Computed values

Formula, Space group, Method, Unit-cell volume [Å³], Number of atoms in the cell, Volume per atom [Å³]
tetragonal CuAgAu, I4mm, r2SCAN, 92.66, 6, 15.44